Compound; Space group; System; Theory; Result
ordered Hf0.5Zr0.5O2; Pmmn, orthorhombic; -; HSEsol; calculated band gap 5.81 eV
CuAu-ordered GaAlAs2; P-4m2; interstitial H; hybrid DFT (HSE06); "transition level above valence band (+1/-1) 0.90 eV; transition level below conduction band (+1/-1) 0.94 eV"
Rb5PTe; P4/mmm; -; r2SCAN+rVV10; "field gradient Vzz (P) 1.82 ×10²¹ V/m²; field gradient's asymmetry (P) 0.00; field gradient Vzz (Te) -4.26 ×10²¹ V/m²; field gradient's asymmetry (Te) 0.00"
Sr3Hf2ZrAs6; C2/m, monoclinic; -; DFT (r2SCAN); "wavelength (dip in reflectance) 440 nm; reflectance (dip in reflectance) 26 %"